First-principles data

formula & symmetry & case & measured & method & result \\
\hline
Sr$_2$YTaO$_6$ & P2$_1$/c & at 8 GPa & - & HSE06+BSE & binding energy E$_b$ of the lowest-energy direct exciton 0.735 eV; photon energy of the first optically allowed exciton resonance 5.075 eV; n(589 nm) with excitonic effects 2.114 \\
Pd$_4$AgGa & Cmmm & - & - & r2SCAN & orbital-resolved DOS at E$_F$ for Pd 4d (eV⁻¹ per Pd atom) 0.30; orbital-resolved DOS at E$_F$ for Ag 4d (eV⁻¹ per Ag atom) 0.068; orbital-resolved DOS at E$_F$ for Ga 4s (eV⁻¹ per Ga atom) 0.099; orbital-resolved DOS at E$_F$ for Ga 4p (eV⁻¹ per Ga atom) 0.26 \\
In & P4132 & (001) surface, 6.0 Å film & In (I4/mmm): mean surface energy 0.63 J/m² (generally measured just below melting point) & PBEsol & γ$_{surf}$ 0.42 J/m² \\
cubic InAs & F$\bar{4}$3m & iridium on the indium site, in the growth that favours it most & - & r²SCAN+rVV10 with HSE06 band edges & formation energy (E$_F$ = E$_g$/2) 2.41 eV \\
RbAg3CdC6N6 & P312 & neutral C vacancy, 34-atom cell & - & r²SCAN+D3(BJ) & cell spin magnetic moment 2 Bohr magnetons; largest on-site spin moment 1.555 Bohr magnetons \\
TiZnGaAl & Pmmm & - & - & r2SCAN & elastic constant C$_{44}$ 92.1 GPa; elastic constant C$_{55}$ 80.4 GPa; elastic constant C$_{66}$ 83.4 GPa \\
C222$_1$ Y$_3$TaO$_7$(100) on top of I4$_1$/amd TiO$_2$(101) & - & - & - & r²SCAN+rVV10 with HSE06 band edges & VBO (Y$_3$TaO$_7$ − TiO$_2$) 0.66 eV; CBO (Y$_3$TaO$_7$ − TiO$_2$) 2.13 eV \\
TiPt$_6$Pd & P4/mmm & - & - & rMS-RPBEl & volume per atom 14.9 Å3/atom \\